Computed values

Task: estimate the r²SCAN result for Sr₃HfFe₂O₉ [P3̄m1].
Answer: volume of the conventional unit cell (15 atoms) 181.3 Å³

Task: estimate the LDA result for CsRbK₂OI₂ [I4mm].
Answer: unit-cell volume (Z = 2) 486.1 Å³

Task: estimate the HSE12 result for Mg₃Hg₄Se₇ [R3m].
Answer: cell volume (hexagonal axes, 42 atoms) 1176 Å³ and volume per atom 27.99 Å³

Q: What does GGA-PBE give for ZrCrCo₂ [P6₃mc]?
A: The unit cell volume is 327.6 Å³ and the number of atoms in the cell is 24.

Q: What does r2SCAN+U give for Ni₃PtO₈ [P4₃32]?
A: The unit cell volume (Z = 4) is 522.7 Å³.

Q: What does PBEsol+D3 give for Al₂PAs [P4̄m2]?
A: The cell volume V is 171.1 Å³ and the number of formula units Z is 2.

Task: estimate the MACE-MPA-0 (machine-learned potential) result for MnNi₆Cd [P4/mmm].
Answer: cell volume 97.52 Å³ and number of atoms in the cell 8

Task: estimate the r²SCAN result for B-type scandium(III) oxide [C2/m].
Answer: unit-cell volume 335.2 Å³, number of atoms in the cell 30 and volume per atom 11.17 Å³

Task: estimate the r²SCAN result for PtF2 [P42/mnm].
Answer: cell volume 125.0 Å³ and number of formula units Z 2

Task: estimate the GFN1-xTB (tight binding) result for Al₅B₂P₂As₅ [R3m].
Answer: unit cell volume (hexagonal axes, Z = 3) 796.6 Å³ and volume per atom 18.97 Å³

Q: What does SevenNet-0 (machine-learned potential) give for Co2AlGe [P4/mmm]?
A: The unit cell volume is 47.58 Å³ and the number of formula units Z is 1.

Q: What does GGA-PBEsol give for Y2Fe3CoGe4 [C222]?
A: The cell volume V (20 atoms) is 308.5 Å³.

Q: What does r2SCAN+U give for CuHgO₂ [C2/m]?
A: The unit-cell volume is 110.8 Å³, the number of atoms in the cell is 8 and the volume per atom is 13.85 Å³.

Task: estimate the r²SCAN result for Ca3NTe [Pm-3m].
Answer: unit cell volume 113.9 Å³ and number of formula units Z 1

Task: estimate the PBE+D3(BJ) result for ZnSnO₂ [P4mm].
Answer: unit-cell volume 67.08 Å³, number of atoms in the cell 4 and volume per atom 16.77 Å³

Q: What does r²SCAN give for HoHfN2 [P4/mmm]?
A: The volume of the unit cell (Z = 1) is 51.00 Å³ and the volume per atom is 12.75 Å³.

Q: What does GFN1-xTB (tight binding) give for Ir₇Cd [Fm3̄m]?
A: The unit cell volume is 497.2 Å³ and the number of atoms in the cell is 32.

Q: What does RPBE give for cesium silver bismuth chloride double perovskite?
A: The unit cell volume is 1433 Å³ and the number of formula units Z is 4.

Q: What does r²SCAN give for K₂In₂PbSn [P4mm]?
A: The unit-cell volume is 205.3 Å³ and the number of atoms in the cell is 6.

Task: estimate the r²SCAN result for Gd2Ni2Pb [Cmmm].
Answer: unit cell volume 211.7 Å³ and number of formula units Z 2

Q: What does PET-OMat-S (machine-learned potential) give for SrAuAg [Pnma]?
A: The cell volume (Z = 4) is 308.8 Å³.

Task: estimate the r²SCAN result for CaTiOF4 [Pc].
Answer: cell volume 388.4 Å³ and number of formula units Z 4

Task: estimate the PET-OMat-S (machine-learned potential) result for Co₃NiTe₈ [R3̄].
Answer: unit cell volume (hexagonal axes) 766.3 Å³, number of formula units Z 3 and volume per atom 21.29 Å³

Task: estimate the GGA-PBEsol result for Ni₃Al₄ [C2/m].
Answer: cell volume 196.2 Å³ and number of formula units Z 2